First-principles data

## monoclinic La₂ScCrSe₆ (P2₁/c, #14)
r2SCAN results
second-order elastic constant C46: 0.0 GPa

## tetragonal BaNiIrAs₂ (I4̄m2, #119)
r2SCAN results
second-order elastic constant C11: 137 GPa
second-order elastic constant C12: 38.0 GPa
second-order elastic constant C13: 63.3 GPa
second-order elastic constant C33: 105 GPa
second-order elastic constant C44: 38.6 GPa
second-order elastic constant C66: 36.5 GPa

## Y6SnSb2Te3 (C2/m)
r²SCAN+rVV10 results
second-order elastic constant C44: 67.3 GPa
second-order elastic constant C55: 32.2 GPa
second-order elastic constant C66: 28.3 GPa
second-order elastic constant C15: 18.3 GPa
second-order elastic constant C25: -9.2 GPa
second-order elastic constant C35: -7.3 GPa

## Sc6AsSe5 (C2/m)
r2SCAN results
second-order elastic constant C44: 66.1 GPa
second-order elastic constant C55: 64.1 GPa
second-order elastic constant C66: 48.6 GPa
second-order elastic constant C15: -21.8 GPa
second-order elastic constant C25: 22.0 GPa
second-order elastic constant C35: -0.3 GPa

## K2ZnBr4 (P21)
r²SCAN+rVV10 and r²SCAN results
second-order elastic constant C46: -0.8 GPa

## monoclinic Ba₄Zn₂Ga₃ (C2/m, #12)
r2SCAN results
second-order elastic constant C11: 39.2 GPa
second-order elastic constant C12: 12.2 GPa
second-order elastic constant C13: 15.4 GPa
second-order elastic constant C22: 52.8 GPa
second-order elastic constant C23: 16.8 GPa
second-order elastic constant C33: 40.9 GPa

## monoclinic TiFe₂Pt₈ (C2/m, #12)
r2SCAN results
second-order elastic constant C44: 106 GPa
second-order elastic constant C55: 54.0 GPa
second-order elastic constant C66: 115 GPa
second-order elastic constant C15: -10.2 GPa
second-order elastic constant C25: 7.8 GPa
second-order elastic constant C35: 14.2 GPa

## tetragonal Sr₅Si₂Bi (I4/mcm, #140)
r2SCAN results
second-order elastic constant C11: 72.5 GPa
second-order elastic constant C12: 17.6 GPa
second-order elastic constant C13: 19.5 GPa
second-order elastic constant C33: 51.9 GPa
second-order elastic constant C44: 27.6 GPa
second-order elastic constant C66: 28.9 GPa

## BaMgIn11 (C2/m)
r2SCAN results
second-order elastic constant C44: 8.5 GPa
second-order elastic constant C55: 5.8 GPa
second-order elastic constant C66: 8.9 GPa
second-order elastic constant C15: -3.4 GPa
second-order elastic constant C25: -1.8 GPa
second-order elastic constant C35: 1.9 GPa

## monoclinic Ge₂P₂S₆ (P2₁/c, #14)
r2SCAN results
second-order elastic constant C11: 80.2 GPa
second-order elastic constant C12: 12.3 GPa
second-order elastic constant C13: 12.2 GPa
second-order elastic constant C22: 19.0 GPa
second-order elastic constant C23: 14.9 GPa
second-order elastic constant C33: 26.9 GPa

## Mg4Se3S (R3m)
r²SCAN+rVV10 results
second-order elastic constant C11: 83.1 GPa
second-order elastic constant C12: 40.6 GPa
second-order elastic constant C13: 35.0 GPa
second-order elastic constant C33: 89.6 GPa
second-order elastic constant C44: 15.3 GPa
second-order elastic constant C14: 8.0 GPa

## monoclinic CoNi (C2, #5)
r2SCAN results
second-order elastic constant C46: 3.3 GPa

## monoclinic BaInF₅ (P2₁/c, #14)
r2SCAN results
second-order elastic constant C44: 13.2 GPa
second-order elastic constant C55: 13.9 GPa
second-order elastic constant C66: 20.2 GPa
second-order elastic constant C15: 2.6 GPa
second-order elastic constant C25: -2.6 GPa
second-order elastic constant C35: -0.7 GPa

## rhombohedral Ba₂Mg(BO₃)₂ (R3̄m, #166)
r2SCAN results
second-order elastic constant C11: 230 GPa
second-order elastic constant C12: 111 GPa
second-order elastic constant C13: 46.1 GPa
second-order elastic constant C33: 111 GPa
second-order elastic constant C44: 14.0 GPa
second-order elastic constant C14: 20.8 GPa

## orthorhombic Ba₃Zn₉Al₂ (Immm, #71)
r2SCAN results
second-order elastic constant C44: 30.2 GPa
second-order elastic constant C55: 16.6 GPa
second-order elastic constant C66: 29.7 GPa

## monoclinic Bi₂(SeO₃)₂(SeO₄) (C2/c, #15)
r2SCAN results
second-order elastic constant C44: 31.7 GPa
second-order elastic constant C55: 25.5 GPa
second-order elastic constant C66: 14.0 GPa
second-order elastic constant C15: 2.5 GPa
second-order elastic constant C25: -7.2 GPa
second-order elastic constant C35: 8.8 GPa

## FeRh3Al4 (P4/mmm)
r2SCAN results
second-order elastic constant C11: 352 GPa
second-order elastic constant C12: 109 GPa
second-order elastic constant C13: 124 GPa
second-order elastic constant C33: 294 GPa
second-order elastic constant C44: 110 GPa
second-order elastic constant C66: 126 GPa

## LaAuAl2 (Cmcm)
r2SCAN results
second-order elastic constant C44: 38.8 GPa
second-order elastic constant C55: 66.5 GPa
second-order elastic constant C66: 46.8 GPa

## monoclinic ZrV₃O₉ (Cc, #9)
r²SCAN+U and HSE06 results
second-order elastic constant C44: 15.8 GPa
second-order elastic constant C55: 33.4 GPa
second-order elastic constant C66: 33.7 GPa
second-order elastic constant C15: -6.4 GPa
second-order elastic constant C25: 5.6 GPa
second-order elastic constant C35: 9.9 GPa

## Mn2Fe (Cm)
r2SCAN results
second-order elastic constant C46: 7.2 GPa

## C12H32Br2CoO10 (P-1)
r²SCAN+rVV10 results
second-order elastic constant C44: 7.3 GPa
second-order elastic constant C55: 5.3 GPa
second-order elastic constant C66: 6.2 GPa
second-order elastic constant C14: 1.0 GPa
second-order elastic constant C15: -1.0 GPa
second-order elastic constant C16: 2.6 GPa

## monoclinic Ag₅Rh₂F₁₂ (C2/m, #12)
r2SCAN results
second-order elastic constant C11: 103 GPa
second-order elastic constant C12: 57.3 GPa
second-order elastic constant C13: 45.5 GPa
second-order elastic constant C22: 126 GPa
second-order elastic constant C23: 43.2 GPa
second-order elastic constant C33: 57.8 GPa

## monoclinic Ca₂CdTeO₆ (P2₁/c, #14)
r2SCAN results
second-order elastic constant C44: 72.0 GPa
second-order elastic constant C55: 56.4 GPa
second-order elastic constant C66: 50.7 GPa
second-order elastic constant C15: -0.1 GPa
second-order elastic constant C25: -8.7 GPa
second-order elastic constant C35: 14.8 GPa

## Cu2HfS3 (C2/m)
r2SCAN results
second-order elastic constant C44: 8.9 GPa
second-order elastic constant C55: 31.4 GPa
second-order elastic constant C66: 25.1 GPa
second-order elastic constant C15: 23.5 GPa
second-order elastic constant C25: 15.2 GPa
second-order elastic constant C35: 20.3 GPa